Simulation summary

crystal & symmetry & method & result \\
\hline
ZrTiPd14 & P4/mmm & r²SCAN & ρλ along the worst axis 14.2 ×10⁻¹⁶ Ω m² \\
Co$_{5}$Zr$_{4}$Mg & P4/mmm, no. 123 & r²SCAN & ρλ along the worst axis 46.9 ×10⁻¹⁶ Ω m²; degree of spin polarization of the current 34 % \\